First-principles data

Ba4SrNb3O12 (Im-3m)
functional: r2SCAN
real part of the relative permittivity at 633 nm: 3.9
Im(ε) at 633 nm: 0.05

Y3RuB7 (Cmcm)
functional: r2SCAN
real part of the relative permittivity at 633 nm: 9.9
Im(ε) at 633 nm: 12

Ba2PdPt3Ge4 (P-4m2)
functional: r2SCAN
real part of the relative permittivity at 633 nm: -11
Im(ε) at 633 nm: 13

TiAgAl6 (P-6m2)
functional: r2SCAN
real part of the relative permittivity at 633 nm: -4.6
Im(ε) at 633 nm: 35

Ta4ZnC3 (P6_3/mmc)
functional: r2SCAN
real part of the relative permittivity at 633 nm: 6.7
Im(ε) at 633 nm: 23

La4Au (I4/m)
functional: r2SCAN
real part of the relative permittivity at 633 nm: -12
Im(ε) at 633 nm: 23

Sc3Mg3In2 (Pm)
functional: r2SCAN
real part of the relative permittivity at 633 nm: -3.1
Im(ε) at 633 nm: 22

SrYBi2 (R-3m)
functional: r2SCAN+rVV10
real part of the relative permittivity at 633 nm: 2.1
Im(ε) at 633 nm: 8.1

HfZr3Ge2 (Fmm2)
functional: r2SCAN
real part of the relative permittivity at 633 nm: 4.7
Im(ε) at 633 nm: 17

Sc2HfIr2 (P-3m1)
functional: r2SCAN
real part of the relative permittivity at 633 nm: 13
Im(ε) at 633 nm: 23

Sc6As2TeSe3 (C2/m)
functional: r2SCAN
real part of the relative permittivity at 633 nm: 3.1
Im(ε) at 633 nm: 3.7

Y4O (Pm-3m)
functional: r2SCAN
real part of the relative permittivity at 633 nm: -0.66
Im(ε) at 633 nm: 14

TbMg2 (P6_3/mmc)
functional: r2SCAN
real part of the relative permittivity at 633 nm: -4.1
Im(ε) at 633 nm: 10

TbZn12 (I4/mmm)
functional: r2SCAN
real part of the relative permittivity at 633 nm: 4.1
Im(ε) at 633 nm: 34

YIrSbO (P4/nmm)
functional: r2SCAN
real part of the relative permittivity at 633 nm: 12
Im(ε) at 633 nm: 11

Ta6Mo5Ir (Immm)
functional: r2SCAN
real part of the relative permittivity at 633 nm: 1.0
Im(ε) at 633 nm: 28

Y8NTe4S3 (R-3m)
functional: r2SCAN
real part of the relative permittivity at 633 nm: 1.9
Im(ε) at 633 nm: 9.6

Y8Rh3Pt2 (Cmmm)
functional: r2SCAN
real part of the relative permittivity at 633 nm: -4.0
Im(ε) at 633 nm: 14

Mn (Im-3m)
functional: r2SCAN
real part of the relative permittivity at 633 nm: 3.5
Im(ε) at 633 nm: 8.0

Nb12PtIn3 (Pmmm)
functional: r2SCAN
real part of the relative permittivity at 633 nm: -6.0
Im(ε) at 633 nm: 32

V4MnFe3 (P4/mmm)
functional: r2SCAN
real part of the relative permittivity at 633 nm: 4.6
Im(ε) at 633 nm: 17

Sc4GeTeSe2 (P2/m)
functional: r2SCAN
real part of the relative permittivity at 633 nm: 4.7
Im(ε) at 633 nm: 11

Cu5AgAu2 (Pbam)
functional: r2SCAN
real part of the relative permittivity at 633 nm: -10
Im(ε) at 633 nm: 7.3

ZrNiPtAl (F-43m)
functional: r2SCAN
real part of the relative permittivity at 633 nm: 9.7
Im(ε) at 633 nm: 14

Ca2ZnSb2 (Ibam)
functional: r2SCAN+rVV10
real part of the relative permittivity at 633 nm: 18
Im(ε) at 633 nm: 7.3

SrAgSi (P-6m2)
functional: r2SCAN
real part of the relative permittivity at 633 nm: -4.4
Im(ε) at 633 nm: 15

TiSiTe (P4/nmm)
functional: r2SCAN+rVV10
real part of the relative permittivity at 633 nm: 9.3
Im(ε) at 633 nm: 17

MgPd5Al (P4/mmm)
functional: r2SCAN
real part of the relative permittivity at 633 nm: -3.4
Im(ε) at 633 nm: 19

Ba3Ca4Au4 (Immm)
functional: r2SCAN
real part of the relative permittivity at 633 nm: -9.5
Im(ε) at 633 nm: 9.0

Y2Cu4Zn5 (Immm)
functional: r2SCAN
real part of the relative permittivity at 633 nm: -13
Im(ε) at 633 nm: 15

ordered Zr0.5Ti0.5In (P4/mmm)
functional: r2SCAN
real part of the relative permittivity at 633 nm: 2.2
Im(ε) at 633 nm: 17

Ag5Au2Te4 (C2/m)
functional: r2SCAN+rVV10
real part of the relative permittivity at 633 nm: 12
Im(ε) at 633 nm: 6.2